Computed values

Calculations on Mg3NSb (space group Pm-3m) (+1.6% biaxial strain in the (001) plane, other dimensions held) with DFT (r2SCAN) yield a mean distance to the nearest neighbour of 2.368 Å, a shortest distance from Sb to its first shell of neighbours of 3.093 Å and a longest distance from Sb to its first shell of neighbours of 3.118 Å.